Compound  Symmetry  System  Method  Remark  Result
Cs2NaErF6  Fm-3m  -  r²SCAN  without LO-TO splitting  ω_max(Γ) 481 1/cm
Cu(111)/KTaO3(110) (cubic perovskite structure)  -  -  r2SCAN+rVV10  this method failed a lab check: a work of adhesion's change between two substrates  ideal work of separation (W_sep) 0.83 J/m^2; work of adhesion W_ad (at most 2γ_metal) 0.83 J/m^2; wetting angle θ 123 °
Cs2CoFeS4  No. 70  -  r2SCAN+rVV10  -  E_form -0.97 eV/atom
Ti2TaC2N  No. 164  (10-10) face, 8.0 Å film  WC  -  DOS within ~0.2 eV of E_F 0.440 states/eV per atom
PbCdSn2S4  No. 6  2D sheet, 1 layer  r2SCAN+rVV10  -  cleavage energy 0.66 J/m^2
Sc6Sb5S  No. 12  -  r2SCAN with the coupling to phonons  -  γ (r2SCAN) 7.67 mJ/(mol K²)
K8LiTe  P-3m1  -  r²SCAN  -  V/N 63.3 A^3/atom
Rb2NaMoF6  No. 225  -  r2SCAN+U  -  m_e* (DOS) 0.32 m_0; 300 K effective density of conduction-band states N_C 4.5e+18 cm^-3; energy distance to the next-lowest conduction band with the same spin orientation 0.86 eV; separation between the spin-up and spin-down conduction band minima 0.25 eV; hole mass 12 m_0; density of states effective mass of holes 19 m_0
Ga4Si  No. 194  -  r²SCAN  -  magnetic moment per atom 0.00 μ_B/atom
CaLaCrMoO6  No. 7  -  r2SCAN+U  -  largest atom-resolved magnetic moment 2.34 Bohr magnetons; J_s 0.10 T; energy by which FM order is favored over the best competing order -63 meV per magnetic atom
Nb3Fe3Ni3InGa2  Imm2  -  MACE-MPA-0 (machine-learned potential)  -  V/N 13.8 A^3/atom
AgCuS  No. 62  N_S, in the growth that favours it most  r2SCAN with HSE06 band edges  -  defect formation energy at the valence band maximum (q = 0) 3.63 eV; defect formation energy at the valence band maximum (q = -1) 3.66 eV